Simulation summary

With DFT (PBEsol), we obtain for LaSc3N2O3 in Cm a unit cell volume (Z = 2) of 249.6 Å³.
With r2SCAN+rVV10, we obtain for orthorhombic PbCsI2Br in Pnma, No. 62 a volume of the unit cell (20 atoms) of 888.4 Å³.
With HSE06 hybrid DFT, we obtain for Co4Hf3Ga in Im-3m a conventional cell volume of 246.1 Å³ and a number of formula units Z of 2.
With r2SCAN meta-GGA, we obtain for cubic Mo4InS8 in F-43m, No. 216 a volume of the unit cell (Z = 4) of 981.8 Å³ and a volume per atom of 18.88 Å³.